Computed values

orthorhombic ordered MoS1.5Te0.5 (Pmc21), isolated sheet, 3 monolayers / rVV10 / cleavage energy Ecl 0.56 J/m^2